Calculated properties

formula	symmetry	case	theory	remark	heat of formation [eV atom⁻¹]	experiment
InAl5	P4/mmm	-	SevenNet-0 (machine-learned potential)	-	0.1	-
LaMg11	I4_1/amd	-	r2SCAN	-	0.0	-
Ca2MnAlO5	Ima2	-	r2SCAN+U	-	-3.0	-
Pb2YTaO6	C2/m	-	r2SCAN	-	-2.6	-
LaRuGa3	Pm-3m	-	r2SCAN	-	-0.6	-
Zr2NbVN4	P3m1	-	TPSS	-	-1.3	-
MgCdScN	P2/m	3 + 3 superlattice	LDA	doubtful: it includes the strain energy of another functional's geometry	-0.2	-
brownmillerite-type C2A	-	-	r2SCAN+rVV10	-	-3.4	Ca2Al2O5 (phase not stated): formation enthalpy = -3.39 eV/atom (298 K)
Mg2TiZn6	P6/mmm	-	LDA	-	-0.1	-
ordered NbW0.5Mo0.5	P4/mmm	-	r2SCAN	-	-0.1	-
TlGdBeF6	P2_1/m	-	r2SCAN	-	-3.6	-
SrB2S4	R-3	-	r2SCAN	-	-1.1	-
Heusler SmAg2In	-	-	r2SCAN	-	-0.4	-
RuGe4P4	P1	-	r2SCAN	-	-0.3	-
ordered Cd0.75Hg0.25S	Pmm2	-	PBEsol	-	-0.5	-
TaMo	Fd-3m	-	HSE06	-	-0.1	-
Ba2In2Si3O10S	Pca2_1	-	r2SCAN	-	-2.7	-
Fr2NaEuF6	Fm-3m	-	r2SCAN	-	-3.3	-
Hg2MnF8	C2/m	-	r2SCAN+U	-	-2.0	-
NaCuTiSe3	P2_1/m	-	r2SCAN	-	-1.1	-
Nb2AlB6	P6/mmm	-	PBEsol	-	-0.5	-
MnAu12Al6	R-3	-	r2SCAN	-	-0.3	-
MgZr2SnO6	Pmc2_1	-	r2SCAN+rVV10	-	-3.0	-
CuFeSe2	P-42m	-	HSE06+D3	D3 may have made this false	-0.4	-
ZrCl4	P2/c	-	PBE	-	-1.9	formation enthalpy = -981 kJ/mol (298 K)
CdZnPb2Bi4	I-4	-	r2SCAN+SOC	doubtful: it includes the strain energy of another functional's geometry	0.1	-
Pd9Cu2Sn	P4/mmm	-	r2SCAN	-	-0.2	-
Ag2Al2S3Te	C2	-	PBEsol	-	-0.6	-
Pb2AlNbO6	Pmm2	-	LDA	doubtful: it includes the strain energy of another functional's geometry	-2.6	-
ordered In3Se0.75S0.25	R-3m	-	PBEsol	-	-0.2	-
Li2Ba3Te2F4	I4/mmm	-	r2SCAN	-	-3.0	-
PHS2	Pna21	-	r2SCAN+rVV10	-	-0.2	-